First-principles data

- YSnF7 in P21, Er substituting for Y, 1 in 4: DFT-r2SCAN net magnetic moment of the simulation cell (spin only) 3 μB, largest single-site spin moment (m_max) 2.935 μB
- Ga5BiP4 in P-3m1: r2SCAN+rVV10 volume 20.2 A^3/atom
- CdZnS2 in Pmc21, S-on-Cd antisite defect: DFT-HSE06 trap level E_t − E_v (+/0) 0.68 eV, trap depth E_c − E_t (+/0) 1.94 eV, trap level E_t − E_v (0/2-) 1.91 eV, trap depth E_c − E_t (0/2-) 0.70 eV
- InGa7N8 in Cm: DFT-r2SCAN elastic stiffness constant C44 102 GPa, elastic stiffness constant C55 88.8 GPa, elastic stiffness constant C66 88.5 GPa, elastic stiffness constant C15 0.4 GPa, elastic stiffness constant C25 0.8 GPa, elastic stiffness constant C35 0.9 GPa